Computed values

compound & space group & method & result & experiment \\
\hline
ScTiGe & P4/nmm & PBEsol+DMFT & Sommerfeld parameter γ 7.422 mJ/(mol K²) & - \\
Sc$_2$Pd$_2$O$_7$ & Fd$\bar{3}$m, cubic & r2SCAN & isochoric molar heat capacity at 50 K 16 J/(mol K); isochoric molar heat capacity at 100 K 66 J/(mol K); isochoric molar heat capacity at 200 K 151 J/(mol K); isochoric molar heat capacity at 298 K 200 J/(mol K); isochoric molar heat capacity at 600 K 251 J/(mol K); isochoric molar heat capacity at 1000 K 265 J/(mol K) & - \\
PtSi3P2 & P1 & r2SCAN & S$_{vib}$ at 50 K 6.0 J/(mol K); S$_{vib}$ at 100 K 27.0 J/(mol K); S$_{vib}$ at 200 K 78.6 J/(mol K); S$_{vib}$ at 298 K 123.0 J/(mol K); S$_{vib}$ at 600 K 216.0 J/(mol K); S$_{vib}$ at 1000 K 290.4 J/(mol K) & - \\
TbCr$_2$Si$_2$ & I4/mmm & r2SCAN & energy above the convex hull 0.0 meV/atom; density of states at the Fermi level 0.42 per eV per atom; bare Sommerfeld coefficient 4.95 mJ/(mol K²); crystallographic density D$_x$ 6.23 g cm⁻³; μ$_{net}$ without 4f moments 0.00 μB per formula unit & - \\
Ca2NiO3Br & P4/nmm & r2SCAN+U+rVV10 & energy above the convex hull 41 meV/atom; density of states at the Fermi level 0.15 per eV per atom; bare Sommerfeld coefficient 2.52 mJ/(mol K²); crystallographic density D$_x$ 4.29 g cm⁻³ & - \\
PtIrMoTa & Pmmm, orthorhombic & r2SCAN & energy above the convex hull 25 meV/atom; E$_{coh}$ 7.15 eV per atom; density of states at the Fermi level 0.44 per eV per atom; bare Sommerfeld coefficient 4.16 mJ/(mol K²); crystallographic density D$_x$ 17.9 g cm⁻³; E$_{form}$ (SOC) -0.556 eV per atom & - \\
MgIn2O4 & P4122 & r2SCAN & S$_{vib}$ at 50 K 7.7 J/(mol K); S$_{vib}$ at 100 K 30.8 J/(mol K); S$_{vib}$ at 200 K 85.4 J/(mol K); S$_{vib}$ at 298 K 134.4 J/(mol K); S$_{vib}$ at 600 K 240.1 J/(mol K); S$_{vib}$ at 1000 K 325.5 J/(mol K) & - \\
MgNH & P6/m, hexagonal & r2SCAN & isochoric molar heat capacity at 50 K 4.2 J/(mol K); isochoric molar heat capacity at 100 K 13.5 J/(mol K); isochoric molar heat capacity at 200 K 33.6 J/(mol K); isochoric molar heat capacity at 298 K 46.2 J/(mol K); isochoric molar heat capacity at 600 K 60.3 J/(mol K); isochoric molar heat capacity at 1000 K 65.7 J/(mol K) & - \\
TcO$_3$F & P2$_1$/c, monoclinic & r2SCAN+rVV10 & isochoric molar heat capacity at 50 K 19.0 J/(mol K); isochoric molar heat capacity at 100 K 42.5 J/(mol K); isochoric molar heat capacity at 200 K 74.0 J/(mol K); isochoric molar heat capacity at 298 K 90.5 J/(mol K); isochoric molar heat capacity at 600 K 112.0 J/(mol K); isochoric molar heat capacity at 1000 K 119.5 J/(mol K) & - \\
GaPtCe & Pnma, orthorhombic & r2SCAN & energy above the convex hull 0.0 meV/atom; E$_{coh}$ 5.28 eV per atom; density of states at the Fermi level 0.98 per eV per atom; bare Sommerfeld coefficient 6.93 mJ/(mol K²); crystallographic density D$_x$ 10.8 g cm⁻³; E$_{form}$ (SOC) -1.102 eV per atom & - \\
NaCl-type BaSe & - & r2SCAN+rVV10 & S$_{vib}$ at 50 K 15.2 J/(mol K); S$_{vib}$ at 100 K 39.6 J/(mol K); S$_{vib}$ at 200 K 71.0 J/(mol K); S$_{vib}$ at 298 K 90.4 J/(mol K); S$_{vib}$ at 600 K 124.8 J/(mol K); S$_{vib}$ at 1000 K 150.2 J/(mol K) & standard entropy = 90.8 J/(mol K) (B1, 298.15 K) \\
Pt$_3$Pd$_4$Mn$_2$ & C2/m, monoclinic & r2SCAN & energy above the convex hull 34 meV/atom; E$_{coh}$ 4.80 eV per atom; density of states at the Fermi level 0.90 per eV per atom; bare Sommerfeld coefficient 19.08 mJ/(mol K²); crystallographic density D$_x$ 13.82 g cm⁻³; E$_{form}$ (SOC) -0.357 eV per atom & - \\